DFT results

[PBEsol+DMFT] TiBC [P63/mmc]: Sommerfeld coefficient = 4.488 mJ/(mol K²)
[PBEsol+DMFT] vanadium tin selenide (V3SnSe8) [P-3m1]: Sommerfeld coefficient = 44.65 mJ/(mol K²)
[PBEsol+DMFT] VMnIrRh [Pmmm]: Sommerfeld coefficient = 33.384 mJ/(mol K²)
[PBEsol+DMFT] Y3IrNi2 intermetallic [P4/mmm]: Sommerfeld coefficient = 10.152 mJ/(mol K²)
[PBEsol+DMFT] barium rhodium boride (BaRh2B2) [I4/mmm]: Sommerfeld coefficient = 3.020 mJ/(mol K²)
[PBEsol+DMFT] niobium trialuminide (NbAl3) [P63/mmc]: Sommerfeld coefficient = 5.456 mJ/(mol K²)
[PBEsol+DMFT] TiAu9 intermetallic [C2/m]: Sommerfeld coefficient = 12.14 mJ/(mol K²)
[PBEsol+DMFT] ScHfCo2 [P4/mmm], (110) surface, 4.4 Å film: Sommerfeld coefficient = 13.572 mJ/(mol K²)
[PBEsol+DMFT] TiS [P63/mmc]: Sommerfeld coefficient = 4.752 mJ/(mol K²)
[PBEsol+DMFT] La3FeSb [P4mm]: Sommerfeld coefficient = 11.325 mJ/(mol K²)
[PBEsol+DMFT] HfIrCoAl intermetallic [F-43m], (110) facet, 4.3 Å thick: Sommerfeld coefficient = 7.804 mJ/(mol K²)
[PBEsol+DMFT] PtNi5 intermetallic [P-6m2], (0001) plane strained biaxially by +1.5%, remaining dimensions unchanged: Sommerfeld coefficient = 159.48 mJ/(mol K²)
[PBEsol+DMFT] Hf2Zr3MoN6 [P-62m]: Sommerfeld coefficient = 12.73 mJ/(mol K²)
[PBEsol+DMFT] NiAu4Ag intermetallic [P4/mmm], under +4.5% shear between [100] and [001]: Sommerfeld coefficient = 9.834 mJ/(mol K²)
[PBEsol+DMFT] V2S3Te [P3m1], in the unit cell of Ge2S3Te: Sommerfeld coefficient = 43.956 mJ/(mol K²)
[PBEsol+DMFT] zirconium vanadium silicide (Zr2VSi2) [P4/mbm]: Sommerfeld coefficient = 8.340 mJ/(mol K²)